DFT-PBE run on pyrochlore La2Ti2O7 finished: conventional cell volume = 1152 Å³, number of atoms in the cell = 88
DFT-r2SCAN run on Heusler LiAg2Sn (Fm-3m) finished: conventional cell volume = 289.9 Å³, number of atoms in the cell = 16
MS2 run on olivine-type Cd2GeO4 (Pnma) finished: conventional cell volume = 384.7 Å³, number of atoms in the cell = 28
DFT-PBE run on trigonal CSi2 (P3m1) finished: conventional cell volume (Z = 2) = 77.51 Å³, volume per atom = 12.92 Å³
PET-OMAD-S (machine-learned potential) run on monoclinic In3GaP3Bi (Cm) finished: conventional cell volume (Z = 2) = 423.8 Å³
PET-OMat-S (machine-learned potential) run on MgCN2 (R-3m) finished: conventional cell volume (hexagonal axes) = 134.4 Å³, number of atoms in the cell = 12
r2SCAN+rVV10 run on InNb6Te3Se5 (P-6) finished: conventional cell volume = 323.2 Å³, number of formula units Z = 1
MS-B86bl run on tetragonal Sc4LiAg3 (P4/mmm) finished: conventional cell volume (8 atoms) = 163.7 Å³, volume per atom = 20.46 Å³
DFT-r2SCAN run on tetragonal NbAsO5 (P4/n) finished: conventional cell volume = 176.2 Å³, number of formula units Z = 2
DFT-PBE run on Ba2CuO3 (Immm) finished: conventional cell volume (Z = 2) = 211.6 Å³
r2SCAN+U run on KMnHP3O10 (C2/c) finished: conventional cell volume = 869.8 Å³, number of formula units Z = 4
DFT (LDA) run on InGaO3 (Cm) finished: conventional cell volume = 232.6 Å³, number of formula units Z = 4, volume per atom = 11.63 Å³
DFT-HSE06 run on tetragonal Sr2ON2 (I41/amd) finished: conventional cell volume (Z = 8) = 648.0 Å³
r2SCAN+D3(BJ) run on CuIrSiS4 (Imma) finished: conventional cell volume = 458.1 Å³, number of atoms in the cell = 28
DFT-r2SCAN run on YNi2Cd (P63/mmc) finished: conventional cell volume = 138.9 Å³, number of atoms in the cell = 8, volume per atom = 17.36 Å³
DFT-PBEsol run on trigonal Ti3VGa2N2 (P3m1) finished: conventional cell volume = 98.52 Å³, number of atoms in the cell = 8